First-principles data

At the r2SCAN meta-GGA level, Na₂BaMgP₂O₈ in P-3, trigonal shows a 5p orbital population per Ba atom (occupied states) of 5.9, a band center ε_5p − E_VBM of occupied Ba states of -10.07 eV, a 3p orbital population per P atom (occupied states) of 1.1, a band center ε_3p − E_VBM of occupied P states of -4.77 eV, a 2p orbital population per O atom (occupied states) of 5.2 and a band center ε_2p − E_VBM of occupied O states of -2.46 eV.